{"compound": "CsNaLiSb", "space_group": "P21/m", "method": "HSE06 hybrid DFT", "computed least direct gap [eV]": 1.22, "computed band gap with spin-orbit coupling [eV]": 1.14, "computed least direct gap with spin-orbit coupling [eV]": 1.14}